compound	symmetry	case	theory	remark	result	measured
Hf₅ScC₆	C2/m	-	r²SCAN	-	states at the Fermi level per eV per atom of its element (Sc 3d) 0.14; states at the Fermi level per eV per atom of its element (Hf 5d) 0.11; states at the Fermi level per eV per atom of its element (C 2p) 0.32	-
ZrZn contact to c-BN(001)	-	-	r²SCAN	-	interface energy 2.75 J/m²	-
cubic Mo(110)/rhombohedral CdCl₂(0001), fit 2	-	-	r2SCAN+rVV10 with HSE06 band edges	this method failed a lab check: a barrier's change between two metals on one substrate	electron barrier 0.622 eV; hole barrier 4.24 eV	-
Rh₃GaLi₄O₈	R3̄m	-	r²SCAN	-	electrons per atom (filled shells, Ga 4s) 0.6; band centre from the valence band top (filled shells, Ga 4s) -6.52 eV; electrons per atom (filled shells, Ga 4p) 0.7; band centre from the valence band top (filled shells, Ga 4p) -5.72 eV; electrons per atom (filled shells, Rh 4d) 7.4; band centre from the valence band top (filled shells, Rh 4d) -2.41 eV	-
Tl₂Ni(SO₄)₂·6H₂O	P2₁/c	-	r2SCAN+U	-	field gradient Vzz (S) -0.68 ×10²¹ V/m²; field gradient's asymmetry (S) 0.71; quadrupole coupling size (S) 1.15 MHz; highest NQR line (S) 0.620 MHz	-
hexagonal rubidium hexafluoromanganate(IV)	-	-	r2SCAN+U	-	electron density of states mass 17 m_e; effective density of conduction states at 300 K 1.8e+21 per cm³; distance to the next conduction band of its spin 0.00 eV; distance to the conduction bottom of the other spin 0.66 eV; hole mass 44 m_e; hole density of states mass 33 m_e	-
CaNi5B2	Immm	-	r²SCAN	-	nearest neighbours (Ni–B) 1.98 Å; nearest neighbours (Ca–B) 2.87 Å	-
AlIr2O6	P42/mnm	-	r²SCAN	-	energy above competing phases -9 meV/atom; states at Fermi level 0.35 per eV per atom	-
CsCl-type thallium(I) bromide	Pm3̄m	-	HSE06+D3	-	electronic permittivity 5.62	electronic permittivity = 5.41 (CsCl type)
CsAuSe3	C2/c	-	r2SCAN with spin–orbit coupling	The undoped crystal's own electrons and holes change the coefficient by 10 μV/K or more up to 10¹⁸ per cm³ at 900 K, and the second set's often at heavier doping and lower temperature too. Those values hang on the gap, and on giving electrons and holes the same relaxation time. r2SCAN usually makes a gap too narrow. HSE06 gives these bands a gap of 1.71 eV	undoped conductivity over relaxation time (600 K) 2.8e-05 ×10¹⁸ per Ω m s; undoped conductivity over relaxation time (900 K) 0.0030 ×10¹⁸ per Ω m s	-
Ac4O4BrCl3	I4mm	-	GGA-PBEsol	doubtful	hole mass (harmonic mean over directions) 1.486 m_e	-
HoNaRb₂F₆	I4/m	holes	r2SCAN with spin–orbit coupling	The holes are so heavy that they may hop rather than move in bands, which the calculation assumes	Seebeck coefficient at 600 K (doping 1e+18 per cm³) 892 μV/K; Seebeck coefficient at 600 K (doping 1e+19 per cm³) 693 μV/K; Seebeck coefficient at 600 K (doping 1e+20 per cm³) 495 μV/K; Seebeck coefficient at 600 K (doping 1e+21 per cm³) 296 μV/K	-
Na3Ca2ZrO6	C2/m	-	r²SCAN	-	states at the Fermi level 0.54 per eV per atom	-
GaAl7O12	R-3	-	r²SCAN	without LO-TO splitting	top optical phonon 802 cm-1	-
IrTl₃F₇	Cm	-	r2SCAN+rVV10	-	nearest neighbours (Ir–F) 1.92 Å; nearest neighbours (Tl–F) 2.35 Å	-
AuLiNa₂Se₂	Ibam	-	r²SCAN	-	electron density of states mass 0.77 m_e; effective density of conduction states at 300 K 1.7e+19 per cm³; distance to the next conduction band 0.22 eV; hole mass 1.7 m_e; hole density of states mass 3.6 m_e; effective density of valence states at 300 K 1.7e+20 per cm³	-
ordered SnSe₀.₅S₁.₅	Cm	-	r2SCAN+rVV10 shifted to the HSE06 gap	-	calculated onset above band gap 0.45 eV; onset of direct absorption at 10 per μm 2.74 eV; direct absorption at 589 nm 0.51 per μm; efficiency of an ideal solar cell 0.5 μm thick by direct absorption 14.9 %	-
alpha-Mn-type Re₂₄Ti₅	-	-	r²SCAN	-	plasma frequency 1.68 eV; rms Fermi velocity 1.35 ×10⁵ m/s; resistivity times mean free path 25.7 ×10⁻¹⁶ Ω m²	-
AgSnO(PO4)	C2/c	interstitial Sn	r2SCAN with HSE06 band edges	further charges may be stable	zero phonon line (hole capture at charge 0) 1.79 eV; relaxation energy (hole capture at charge 0) 0.56 eV; mean phonon energy (hole capture at charge 0) 57 meV; lower bound on the Huang Rhys factor (hole capture at charge 0) 9.8; emission peak if radiative (hole capture at charge 0) 1.22 eV	-
Zn₂RhNb	Pmmn	-	r²SCAN	-	unscreened plasma energy of free electrons 3.07 eV; least unscreened plasma energy over polarisations 2.56 eV; lowest plasmon 14.38 eV; plasmonic quality −ε1/ε2 at 633 nm 0.04; sunlight absorbed by an opaque piece 42 %; daylight through a 10 nm film 22 %	-
NbCaN₂	R3̄m	-	isotropic Eliashberg theory in PBEsol	-	superconducting temperature by isotropic Eliashberg theory 19.3 K	-
Cu₂Ca₂SrSi₂	R3̄m	-	r²SCAN	-	plasma frequency 2.63 eV; rms Fermi velocity 4.30 ×10⁵ m/s; resistivity times mean free path 32.5 ×10⁻¹⁶ Ω m²; lowest plasma frequency 1.63 eV; highest plasma frequency 3.01 eV; resistivity times mean free path along best axis 25.3 ×10⁻¹⁶ Ω m²	-
Sn₂NaAs₂	R3̄m	-	r2SCAN+rVV10	-	field gradient Vzz (Na) -0.06 ×10²¹ V/m²; field gradient's asymmetry (Na) 0.00; quadrupole coupling size (Na) 0.158 MHz; highest NQR line (Na) 0.079 MHz; field gradient Vzz (Sn) -4.61 ×10²¹ V/m²; field gradient's asymmetry (Sn) 0.00	-
Ga0.6875Al0.3125N–Ga0.375Al0.625N heterointerface on Ga0.375Al0.625N(101̄0)	-	-	HSE06 with spin–orbit coupling	this method failed a lab check: barrier for holes	hole barrier from the first layer into the second 0.251 eV	-
La3B2N4	Immm	-	r²SCAN	-	elastic constant (C11) 219 GPa; elastic constant (C12) 72.8 GPa; elastic constant (C13) 85.0 GPa; elastic constant (C22) 319 GPa; elastic constant (C23) 80.4 GPa; elastic constant (C33) 295 GPa	-
MgLiCsTe₂	C2/m	-	r2SCAN+rVV10	doubtful	hole mass (harmonic mean over directions) 0.695 m_e	-
In₂AgNi₂	P4/mbm	-	r²SCAN	-	resistivity times mean free path along worst axis 16.4 ×10⁻¹⁶ Ω m²	-
Sc₀.₅Y₀.₅B₁₂	Fm3̄m	random alloy	r²SCAN	-	mixing energy 0.9 meV/atom; interaction parameter 0.048 eV per shared site; density 3.17 g/cm³; volume above Vegard's law 0.0 %	-
FeS₆F₂	P1̄	AFM stacking of FM (001) layers	MS0	doubtful: it includes the strain energy of another functional's geometry	energy relative to the ferromagnetic start -1.06 meV per Fe atom	-
Zn₃Cr	I4/mmm	FM ordering	HSE	-	density of states within about 0.4 eV of the Fermi level 0.307 states/eV per atom; spin polarisation near the Fermi level -19.64 %; largest spin moment on one atom 3.684 μB	-
PdRh₄Sc₅	P4/mmm	-	BEEF-vdW	doubtful: it includes the strain energy of another functional's geometry	energy of formation -0.99 eV/atom	-
Cr₂Ge₃O₁₀	Cm	-	HSE	-	calculated least direct gap 1.61 eV	-